compound, space group, case, functional, remark, result
MgZnO2, Pna2_1, electrons, HSE06+SOC, -, highest power factor over relaxation time (300 K) 2.4 ×10¹⁰ W/(m K² s); highest power factor over relaxation time (600 K) 6.6 ×10¹⁰ W/(m K² s); highest power factor over relaxation time (900 K) 12 ×10¹⁰ W/(m K² s)
BaAg2GeS4, I-42m, holes, HSE06+SOC, -, "highest power factor over relaxation time (with a coefficient of at least 100 microvolt per K, 300 K) 3.1 ×10¹⁰ W/(m K² s); highest power factor over relaxation time (with a coefficient of at least 100 microvolt per K, 600 K) 8.6 ×10¹⁰ W/(m K² s); highest power factor over relaxation time (with a coefficient of at least 100 microvolt per K, 900 K) 23 ×10¹⁰ W/(m K² s)"
titanite (CaTiSiO5), C2/c, electrons, r2SCAN+SOC, -, highest power factor over relaxation time (300 K) 20 ×10¹⁰ W/(m K² s); highest power factor over relaxation time (600 K) 42 ×10¹⁰ W/(m K² s); highest power factor over relaxation time (900 K) 52 ×10¹⁰ W/(m K² s)
WMoSe4, Cmm2, electrons, r2SCAN+SOC, "The undoped crystal's own electrons and holes change the coefficient by 10 μV/K or more up to 10¹⁸ per cm³ at 900 K, and the second set's often at heavier doping and lower temperature too. Those values hang on the gap, and on giving electrons and holes the same relaxation time. r2SCAN usually makes a gap too narrow. HSE06 gives these bands a gap of 1.43 eV", "highest power factor over relaxation time (with a coefficient of at least 100 microvolt per K, 300 K) 16 ×10¹⁰ W/(m K² s)"
CaAgSeF, P4/nmm, electrons, r2SCAN+SOC, -, highest power factor over relaxation time (300 K) 2.2 ×10¹⁰ W/(m K² s); highest power factor over relaxation time (600 K) 5.9 ×10¹⁰ W/(m K² s); highest power factor over relaxation time (900 K) 10 ×10¹⁰ W/(m K² s)
BaSrTi2N4, P4mm, electrons, HSE06+SOC, -, highest power factor over relaxation time (300 K) 7.3 ×10¹⁰ W/(m K² s); highest power factor over relaxation time (600 K) 14 ×10¹⁰ W/(m K² s); highest power factor over relaxation time (900 K) 20 ×10¹⁰ W/(m K² s)
Ag3TaSe2S2, Cmm2, holes, r2SCAN+SOC, -, highest power factor over relaxation time (300 K) 15 ×10¹⁰ W/(m K² s); highest power factor over relaxation time (600 K) 38 ×10¹⁰ W/(m K² s); highest power factor over relaxation time (900 K) 55 ×10¹⁰ W/(m K² s)
Pb2MgWO6, Fm-3m, electrons, r2SCAN+SOC, -, highest power factor over relaxation time (300 K) 17 ×10¹⁰ W/(m K² s); highest power factor over relaxation time (600 K) 52 ×10¹⁰ W/(m K² s); highest power factor over relaxation time (900 K) 84 ×10¹⁰ W/(m K² s)